monoclinic K2B2Se7 (C2/c) was studied in r²SCAN+rVV10, where its field gradient Vzz (K) equals 0.62 ×10²¹ V/m², its field gradient's asymmetry (K) equals 0.21, its quadrupole coupling size (K) equals 0.909 MHz, its highest NQR line (K) equals 0.458 MHz, its field gradient Vzz (B) equals 0.23 ×10²¹ V/m² and its field gradient's asymmetry (B) equals 0.81.
Within DFT-r2SCAN, monoclinic BaPd(PO4)2 (C2/m) is found to have a nearest neighbours (P–O) of 1.51 Å, a nearest neighbours (Pd–O) of 1.96 Å and a nearest neighbours (Ba–O) of 2.77 Å.
The point defect V(Cu)^0 in orthorhombic KTm2Cu3Se5 (Cmcm) (Wyckoff position 8f (0, 0.42, 0.53), in the Cu-rich limit) was studied in DFT-r2SCAN, where its formation energy equals 0.05 eV.
Ca8Y7Bi8ZrSe32 (C2/m) was studied in HSEsol (remark: with spin-orbit coupling), where its energy above competing phases equals 51 meV/atom.